DFT results

r²SCAN run on RhNb3S6 (P-1, triclinic) finished: resistivity times mean free path along worst axis = 95.0 ×10⁻¹⁶ Ω m²
r2SCAN+rVV10 with HSE06 band edges run on I41/amd NbBO4(110) on Fm-3m GeTe(100) finished: valence offset (film less substrate) = -4.16 eV, conduction offset (film less substrate) = -0.14 eV
r2SCAN shifted to the HSE06 gap run on AuRhF5 (C2/c, monoclinic) finished: refractive index at 589 nm (at 34° from c) = 2.02, refractive index at 589 nm (at 47° from a) = 2.69, refractive index at 589 nm (along b) = 2.78
r²SCAN run on Li4RhSnO6 (C2) finished: energy above hull = 12 meV/atom, cohesive energy = 4.48 eV/atom, density = 5.03 g/cm³, formation energy with spin-orbit coupling = -1.811 eV/atom
r²SCAN run on SrCu5As2 (Immm) finished: quadrupole coupling size (As) = 8.62 MHz, highest NQR line (As) = 4.34 MHz
HSE03 run on InAl2P3 (P3m1, trigonal), under an applied pressure of 1 GPa finished: computed smallest direct gap = 2.637 eV
r²SCAN run on BaFeSn (Cmcm, orthorhombic) (remark: the magnetic order is undecided) finished: largest atomic moment = 3.08 μB, magnetisation = 0.36 T, size of the spin polarisation at Fermi level = 23 %, lead of parallel spins over the best other order = 0.0 meV per magnetic atom
GGA-PBEsol run on Hf2TiN (Immm, orthorhombic) (remark: without LO-TO splitting) finished: highest zone-center phonon frequency = 644 cm⁻¹
r2SCAN+rVV10 run on ZrSnSi2Se6 (Pc) finished: formation energy = -0.73 eV per atom
r²SCAN run on non-crystalline La0.61Al0.29Ba0.1O0.866N0.389 (remark: a learned potential made the glass) finished: static dielectric constant = 23.8
r²SCAN run on HfMn4Ge6 (Fmm2, orthorhombic) finished: states at the Fermi level = 0.56 per eV per atom
r2SCAN with the gap of HSE06, with independent particles run on CaAgI3 (C2/m, monoclinic) finished: film's extinction coefficient k at 193 nm = 1.13, film's refractive index n at 193 nm = 2.12
r²SCAN run on Ti3MnPd4 (P4/mmm, tetragonal) finished: magnetisation = 0.20 T, spin polarisation at Fermi level = -24 %
r²SCAN run on ScZrRhIr (F-43m) finished: interband ε2 (0.5 eV) = 64, interband ε2 (0.75 eV) = 44, interband ε2 (1 eV) = 26, interband ε2 (1.25 eV) = 19, interband ε2 (1.5 eV) = 17, interband ε2 (2 eV) = 10
r²SCAN run on Ba3Ru2O7 (I4/mmm, tetragonal) finished: shear modulus = 68 GPa, Young's modulus = 175 GPa
r²SCAN run on Zn2(SeO3)F2 (Pnma), at 600 K finished: lattice thermal conductivity within one 100 nm grain (a) = 1.5 W/(m K), lattice thermal conductivity within one 100 nm grain (b) = 2.3 W/(m K), lattice thermal conductivity within one 100 nm grain (c) = 1.4 W/(m K)
r2SCAN shifted to the HSE06 gap run on La3BS6 (Cmc21, orthorhombic) finished: onset of direct absorption at 1 per μm = 3.09 eV, computed onset above band gap = 0.37 eV, onset of direct absorption at 10 per μm = 3.66 eV, direct absorption at 589 nm = 0.00 per μm, efficiency of an ideal solar cell 0.5 μm thick by direct absorption = 4.3 %
r²SCAN run on HfTaNi4 (Imma, orthorhombic) finished: interband ε2 (3 eV) = 29, interband ε2 (5 eV) = 13
r2SCAN+rVV10 with HSE06 band edges run on ordered AgAlTe1.5Se0.5 (C2, monoclinic), Vac_Te, 2a (0, 0.71, 0) finished: transition level above valence band (+2/0) = 0.36 eV, transition level below conduction band (+2/0) = 1.71 eV, transition level above valence band (0/-1) = 1.32 eV, transition level below conduction band (0/-1) = 0.75 eV, transition level above valence band (-1/-2) = 1.61 eV, transition level below conduction band (-1/-2) = 0.46 eV
r2SCAN+U shifted to the HSE06 gap run on Ni2Pt3O8 (C2/m, monoclinic) finished: refractive index at 589 nm (at 3° from a) = 2.48, refractive index at 589 nm (along b) = 2.69, refractive index at 589 nm (nearly perpendicular to the ab plane) = 2.72
r²SCAN run on TbCuS2 (P21/c, monoclinic), for T = 300 K finished: lattice thermal conductivity within one 100 nm grain (a) = 1.2 W/(m K), lattice thermal conductivity within one 100 nm grain (b) = 1.6 W/(m K), lattice thermal conductivity within one 100 nm grain (c) = 1.4 W/(m K)
Boltzmann equation in r2SCAN, with Be's mass set to 1 run on zinc-blende BePo, temperature: 300, mass of: Be, mass: 1.0 finished: share of the lattice thermal conductivity that is tunnelling between modes at 300 K by the Boltzmann equation in r2SCAN, with one element's mass changed = 0.11 %, share of the heat-carrying phonons' scattering that is by four-phonon collisions at 300 K by the Boltzmann equation in r2SCAN, with one element's mass changed = 14.3 %, free path beyond which half of the heat is carried at 300 K by the Boltzmann equation in r2SCAN, with one element's mass changed = 565.9 nm, lattice thermal conductivity along a at 300 K by the Boltzmann equation in r2SCAN, with one element's mass changed = 164.28 W/(m K), lattice thermal conductivity along b at 300 K by the Boltzmann equation in r2SCAN, with one element's mass changed = 164.28 W/(m K), lattice thermal conductivity along c at 300 K by the Boltzmann equation in r2SCAN, with one element's mass changed = 164.28 W/(m K)
r²SCAN run on KRh(SO4)2 (C2/m) finished: mean electron effective mass = 2.10 electron masses
r²SCAN run on TiCo5Ga4 (P4/mmm, tetragonal) finished: states at the Fermi level = 0.28 per eV per atom
r²SCAN run on ZnCN2 (100) (Cmc21, orthorhombic) finished: surface ionization energy = 6.21 eV
r²SCAN run on Ba2NbN3 (C2/c, monoclinic) finished: rms displacement along one axis at 0 K (Ba) = 0.039 Å, rms displacement along one axis at 0 K (Nb) = 0.033 Å, rms displacement along one axis at 0 K (N) = 0.065 Å
r2SCAN+rVV10 run on SrIn2S4 (Cccm, orthorhombic) finished: electron mass (along a) = 0.20 m_e, electron mass (along c) = 0.42 m_e, electron mass (along b) = 0.44 m_e
r²SCAN run on SmEr3S6 (P21/m, monoclinic) finished: volume = 22.9 Å³ per atom
r2SCAN + spin-orbit coupling run on SrCa2As2 (P-3m1), holes finished: highest power factor over relaxation time (300 K) = 5.6 ×10¹⁰ W/(m K² s), highest power factor over relaxation time (600 K) = 14 ×10¹⁰ W/(m K² s), highest power factor over relaxation time (900 K) = 25 ×10¹⁰ W/(m K² s)
r²SCAN run on double perovskite LiSm2OsO6, for T = 300 K finished: median free path (heat carriers) = 37 nm, median speed (heat carriers) = 2.5 km/s, median lifetime (heat carriers) = 11 ps
PET-OMat-S (machine-learned potential) run on NiZrGeAs (P4/nmm, tetragonal) finished: bulk modulus = 127 GPa
r²SCAN run on Hf2Al3 (011) (Fdd2, orthorhombic) finished: surface energy = 2.09 J/m²